First-principles data

| Crystal | Space group | Method | Color coordinate L* | a* | CIELAB b* | Chroma (C*ab) |
|---|---|---|---|---|---|---|
| NiGa | C2/m | r2SCAN | 75 | 5 | 7 | 8 |
| tetragonal intermetallic NbNi5Zn4 | P4/mmm, no. 123 | r2SCAN | 81 | 0.00 | 10 | 10 |